First-principles data

Ni on Mg's site in MgGeN2 (I-42d) (in equilibrium with the phases into which the crystal would decompose) was studied in r²SCAN with HSE06 band edges, where its formation energy with the Fermi level at midgap equals 2.69 eV.

The Al_Si defect in CuSi₂P₃ (Cc) (4a site (0.01, 0.25, 0.5), most favorable growth conditions for the defect) was studied in r²SCAN with HSE06 band edges, where its formation energy with the Fermi level at midgap equals 0.30 eV.

The N_Se defect in copper beryllium gallium selenide (CuBeGaSe₃) (Cm) (2a site (0.18, 0, 0.41), most favorable growth conditions for the defect) was studied in r²SCAN with HSE06 band edges, where its formation energy with the Fermi level at midgap equals 1.39 eV.

Within r²SCAN with HSE06 band edges, the Zr_Lu defect in Lu₆Ge₄O₁₇ (P2/c) (4g position, fractional coordinates 0.33, 0.41, 0.69, growth environment where the defect forms most readily) is found to have a formation energy with the Fermi level at midgap of -0.11 eV.

The V_Sb defect in BiSnSbO₆ (P312) (at the defect's most favorable μ limit) was studied in r²SCAN with HSE06 band edges (remark: further charges may be stable), where its formation energy with the Fermi level at midgap equals 5.01 eV.

Within r²SCAN with HSE06 band edges, interstitial Na in 3C-SiC (F-43m) (in the growth that favours it most) is found to have a formation energy with the Fermi level at midgap of 6.31 eV.

Within r²SCAN with HSE06 band edges, a Ce-on-Bi substitution in V₂Bi₄O₁₁ (Cm) (4b (0 0.16 0), allowed μi giving the lowest defect E_form) (remark: The perfect crystal gains by a distortion that a defect or a carrier set off in another calculation, so it is probably unstable at 0 K, and these numbers are for the undistorted form) is found to have a formation energy with the Fermi level at midgap of 0.53 eV.

The Fe_Zn defect in SrZnPF (P4/nmm) (at the defect's most favorable μ limit) was studied in r²SCAN with HSE06 band edges, where its formation energy with the Fermi level at midgap equals 0.48 eV.